Task: estimate the r2SCAN+U result for the copper nickel tungsten oxide Cu2NiWO5 (P-1).
Answer: unit cell volume (Z = 2) 221.0 Å³